Crystal  Symmetry  Functional  CIE L*  Colour parameter a*  CIELAB b*  Chroma in the CIE L*a*b* colour space
Co2Ni9Zn  P4/mmm  DFT-r2SCAN  86  0.00  1  1
Ca3Ag4Ge4  Immm  DFT-r2SCAN  65  3  -11  12
YSc2ZrS4  P2/m  DFT-r2SCAN  89  -2  23  23
Ba3Pd4In2  C2/m  DFT-r2SCAN  74  2  1  2
LaMgIr2Ge2  P-3m1  DFT-r2SCAN  76  2  3  4
Ti10GeSb6  P-31m  DFT-r2SCAN  75  0.00  8  8
BaCa2Au3  Cmmm  DFT-r2SCAN  69  16  15  21
ScRh3B4  P63/m  DFT-r2SCAN  78  3  2  4